Calculated properties

When tetragonal Cs2SCl4Br2 (100) (I4/mmm, no. 139) (11.1 Å slab) is calculated with r²SCAN+D3(BJ)+SOC, the theoretical smallest direct gap is 2.238 eV.

We ran r²SCAN+U on orthorhombic Sr2Cu2GaAlO7 (Ima2, no. 46) and found that its principal component of the electric field gradient at the strontium site is -7.91 ×10²¹ V/m², its asymmetry parameter η of the Sr EFG tensor is 0.62, its Sr quadrupolar coupling constant CQ (absolute value) is 58.3 MHz, its Sr NQR frequency ν_NQR (highest line) is 9.41 MHz, its principal component of the electric field gradient at the copper site is -8.85 ×10²¹ V/m² and its asymmetry parameter η of the Cu EFG tensor is 0.06.

When cubic Fe3In (Pm-3m, no. 221) is calculated with MACE-MPA-0 (machine-learned potential), the bulk elastic modulus is 149 GPa.

When orthorhombic CdSiN2 (Pna2_1, no. 33) is calculated with r2SCAN (remark: signs depend on the cell's orientation), the ionic contribution to the Pockels coefficient r13 is -0.44 pm/V, the ionic contribution to the Pockels coefficient r42 is -0.15 pm/V, the ionic contribution to the Pockels coefficient r33 is 0.39 pm/V, the ionic contribution to the Pockels coefficient r51 is -0.19 pm/V and the ionic contribution to the Pockels coefficient r23 is -0.43 pm/V.

We ran r2SCAN on rhombohedral AlSi8As (R3m, no. 160) and found that its elastic shear modulus is 62 GPa and its E-modulus is 152 GPa.

When tetragonal NH4K5Zn4Sn5S17 (I-4m2, no. 119) is calculated with r²SCAN+rVV10 (remark: has imaginary modes), the phonon cutoff frequency is 3437 1/cm and the highest zone-centre LO frequency is 3437 1/cm.

When tetragonal LaMoO4 (I4_1/a, no. 88) is calculated with r²SCAN+U, the Weiss temperature is 10 K.

When tetragonal MnF2(100) grown on perovskite YScO3(001) is calculated with r²SCAN+rVV10, the work of interfacial separation is 1.98 J/m², the shortest film–substrate distance is 1.95 Å and the interfacial dipole energy is 1.60 eV.

We ran HSE06 on monoclinic BaCa2GeBr8 (P2/m, no. 10) and found that its theoretical minimum direct band gap is 3.99 eV and its theoretical band gap with SOC is 3.95 eV.

When amorphous Ga6Ge13Sb28Te53 is calculated with r²SCAN+rVV10 (remark: a learned potential made the glass; this method failed its lab check; its conductivities tend to be low), the κAF(100 K) is 0.152 W m-1 K-1, the κAF(150 K) is 0.158 W m-1 K-1, the κAF(200 K) is 0.160 W m-1 K-1, the κAF(250 K) is 0.162 W m-1 K-1, the κAF(400 K) is 0.163 W m-1 K-1 and the κAF(500 K) is 0.163 W m-1 K-1.

When orthorhombic Y6CuAg5 (Immm, no. 71) is calculated with r2SCAN, the Drude plasma frequency is 4.63 eV, the r.m.s. Fermi speed is 5.86 ×10⁵ m/s, the ρλ is 13.9 ×10⁻¹⁶ Ω m², the minimum plasma energy ħω_p is 4.59 eV, the ωp,max is 4.66 eV and the electrical resistivity times electron mean free path (ρ·λ) for transport along the best axis is 13.7 ×10⁻¹⁶ Ω m².

We ran r2SCAN on the (111) surface of NdP (Fm-3m) (ending in half a plane of P over Nd) and found that its shift of the outer P atoms toward the vacuum, relative to the slab midplane is -0.27 Å.

We ran r2SCAN on cubic PuAl3 (Pm-3m, no. 221) and found that its unscreened Drude plasma frequency ħω_p is 2.06 eV, its first (lowest) plasmon energy is 15.53 eV, its solar absorptance at zero transmittance is 43 %, its T_vis of a 10 nm film is 19 % and its mean imaginary dielectric constant ε₂ due to interband transitions at wavelengths of 800 to 2500 nm is 39.

When rhombohedral Sc2CS (10-14) (R-3m, no. 166) is calculated with r2SCAN, the work function Φ is 4.03 eV.

We ran r2SCAN on hexagonal YCo (10-10) (P6_3/mmc, no. 194) and found that its work function Φ is 2.52 eV.

When a La(Ba) center in monoclinic Ba2Sn3O8 (C2/m, no. 12) is calculated with HSE06 (remark: further charges may be stable), the E(1+/0) - E_VBM is 3.81 eV and the E_CBM - E(1+/0) is 0.05 eV.

When orthorhombic ordered Ta0.5Nb0.5Au (Pmma, no. 51) is calculated with r2SCAN, the asymmetry parameter η of the Ta EFG tensor is 0.93, the Ta quadrupolar coupling constant CQ (absolute value) is 335 MHz, the Ta NQR frequency ν_NQR (highest line) is 65.1 MHz and the principal component of the electric field gradient at the niobium site is -1.50 ×10²¹ V/m².

We ran r²SCAN+D4 on rhombohedral Ge2Te3 (R-3, no. 148) and found that its bulk elastic modulus is 15 GPa.

We ran r2SCAN on trigonal TiRh2Ga2 (P-3m1, no. 164) and found that its elastic shear modulus is 45 GPa and its E-modulus is 123 GPa.

When orthorhombic vanadium disulfide (VS2) (Fmm2, no. 42) is calculated with r²SCAN-L (remark: doubtful: it includes the strain energy of another functional's geometry), the enthalpy of formation is -1.02 eV per atom.

We ran r²SCAN+rVV10 shifted to the HSE06 gap on triclinic AlB12H12 (P-1, no. 2) and found that its theoretical E_onset − Eg is 0.13 eV, its direct absorption onset at α = 10 μm⁻¹ is 4.44 eV, its optical absorption coefficient for vertical transitions at a wavelength of 589 nm is 0.35 per μm and its theoretical maximum power conversion efficiency of a 0.5 μm thick solar cell from direct absorption is 5.3 %.

We ran r²SCAN+rVV10 on In4Se3 (Pnnm) and found that its energy above the convex hull is 9 meV/atom, its crystal binding energy relative to isolated atoms is 3.22 eV per atom and its density is 5.96 g/cm^3.

We ran r2SCAN on trigonal AgWSbO6 (P-31c, no. 163) and found that its bulk elastic modulus is 80 GPa.

When orthorhombic Y2MgTe4 (Imma, no. 74) is calculated with the study of doping limits (r²SCAN+rVV10, against HSE06's band edges), the p-type doping limit above the VBM is 0.46 eV and the n-type dopability limit below the conduction-band minimum (CBM) is -0.277 eV.